First-principles data

formula; symmetry; system; method; remark; result
ThTc2Si2; I4/mmm; (105) surface; r2SCAN; -; workfunction 3.78 eV
VOF; I4/m; temperature: 300; r²SCAN+U; -; "4-phonon to total scattering rate ratio τ_4ph⁻¹/τ_tot⁻¹ for heat-carrying modes (phonon BTE, r2SCAN+U, 300 K) 4.6 %; mean free path at which the normalized cumulative κph reaches 0.5 at room temperature in r²SCAN+U BTE calculations 31.2 nm"
amorphous Hf56Sc33Si11 oxynitride with 50% N; -; -; r²SCAN+rVV10; a learned potential made the glass; "minimum thermal conductivity κ_min at room temperature from the Cahill model 0.99 W m-1 K-1; Cahill-Pohl minimum thermal conductivity at high temperature 1.1 W m-1 K-1; vL 5.36 km s⁻¹; shear sound velocity 2.80 km s⁻¹"
monoclinic Hf3SnO8; P2; hole carriers; r²SCAN with spin–orbit coupling; -; "maximum power factor per unit relaxation time (PF/τ) at room temperature 17 ×10¹⁰ W/(m K² s); maximum power factor per unit relaxation time (PF/τ) at 600 K 29 ×10¹⁰ W/(m K² s); maximum power factor per unit relaxation time (PF/τ) at 900 K 33 ×10¹⁰ W/(m K² s)"
tetragonal NbNi4; I4/m; -; MACE-MPA-0 (machine-learned potential); without LO-TO splitting; highest optical phonon frequency at Γ 220 cm^-1
LiBaBi; P63/mmc; -; r²SCAN+rVV10; -; "F_vib(50 K) 24 meV/atom; F_vib(100 K) 17 meV/atom; F_vib(200 K) -11 meV/atom; F_vib(298 K) -50 meV/atom; F_vib(600 K) -213 meV/atom; F_vib(1000 K) -489 meV/atom"
rhombohedral CB4Cl6O; R3m; -; CAM-B3LYP; -; calculated Eg (direct) 8.646 eV
monoclinic Zr2CuAs; P21/m; -; r2SCAN; -; E_form -0.81 eV atom⁻¹